Calculated properties

When CdIn2GeN4 (space group Pmn21) is calculated with r²SCAN+rVV10, the B_0 is 154 GPa.
When Au1 Sb2 Te1 (space group R-3m) is calculated with r²SCAN+rVV10, the B_0 is 74 GPa.
We ran PBEsol on the iridium nickel oxide IrNiO4 (space group I41md) and found that its B_0 is 236 GPa.
When the strontium lead niobium oxide SrPbNb2O8 (space group C2/m) is calculated with PBEsol, the B_0 is 42 GPa.
We ran r²SCAN on the nickel palladium silicide NiPdSi (space group P-62m) and found that its B_0 is 205 GPa.
When intermetallic LaScMg2Ag4 (space group R-3m) is calculated with r²SCAN, the B_0 is 64 GPa.
When ScZrRuRh (space group F-43m) is calculated with PBEsol, the B_0 is 176 GPa.
We ran r²SCAN+rVV10 on Ca1 H1 I1 O1 (space group C2/m) and found that its B_0 is 31 GPa.
When Gd3Ga5O12 (space group Ia-3d) is calculated with r²SCAN, the B_0 is 173 GPa. Experiment gives Gd3Ga5O12 (Ia-3d) a bulk modulus of 171 GPa (garnet).
When the nickel platinum boride Ni2Pt5B4 (space group C2/m) is calculated with r²SCAN, the B_0 is 148 GPa.
When the zirconium palladium antimonide ZrPd7Sb2 (space group I4/mmm) is calculated with r²SCAN, the B_0 is 146 GPa.
We ran PET-MAD-S 1.6 (machine-learned potential) on intermetallic Mg3VRh4 (space group R-3m) and found that its B_0 is 141 GPa.
When the scandium zirconium telluride Sc2ZrTe4 (space group Cmmm) is calculated with PBEsol, the B_0 is 55 GPa.
When Mo2CrNi3Si3 (space group Pnma) is calculated with r²SCAN, the B_0 is 214 GPa.
We ran r²SCAN on the gallium aluminum oxide GaAlO3 (space group R32) and found that its B_0 is 246 GPa.
We ran r²SCAN on intermetallic TbAu3Al7 (space group R-3c) and found that its B_0 is 114 GPa.
We ran r²SCAN on barium metatantalate (space group P-31m) and found that its B_0 is 97 GPa.
We ran r²SCAN on ordered Mg2PdIn0.5Ga0.5 (space group P-6m2) and found that its B_0 is 77 GPa.
We ran r²SCAN on Ti4CrMoNi2 (space group P4/mmm) (remark: doubtful: the cells may be in different spin or electronic states, so their differences needn't come from the stated change) and found that its B_0 is 172 GPa.
When intermetallic Hf2Pd2In (space group P4/mbm) is calculated with PBEsol, the B_0 is 150 GPa.
When Zr4TiC4 (space group I4/m) is calculated with PBEsol, the B_0 is 192 GPa.
We ran r²SCAN on the calcium manganese platinum germanide Ca2MnPt3Ge4 (space group P-4m2) and found that its B_0 is 106 GPa.
When intermetallic Co3Ni2Pt (space group Cmmm) is calculated with r²SCAN, the B_0 is 222 GPa.
When intermetallic Y3Ag2Ga (space group P-3m1) is calculated with r²SCAN, the B_0 is 72 GPa.
We ran r²SCAN+rVV10 on the yttrium cobalt germanide YCo2Ge2 (space group I4/mmm) and found that its B_0 is 127 GPa.
We ran r²SCAN on WRh7 (space group Fm-3m) and found that its B_0 is 296 GPa.
We ran HSE06 on La2PtZnN (space group P4/mmm) and found that its B_0 is 97 GPa.
When intermetallic Ag3Al5 (space group Cm) is calculated with PBEsol, the B_0 is 99 GPa.
We ran r²SCAN on F1 Na5 Nd4 O16 Si4 (space group I-4) and found that its B_0 is 101 GPa.
When the yttrium niobium boride YNbB4 (space group Pbam) is calculated with r²SCAN, the B_0 is 209 GPa.
We ran r²SCAN on intermetallic RuAl3 (space group P42/mnm) and found that its B_0 is 123 GPa.
When the strontium gold aluminum germanide Sr3AuAl3Ge2 (space group P-62m) is calculated with r²SCAN, the B_0 is 57 GPa.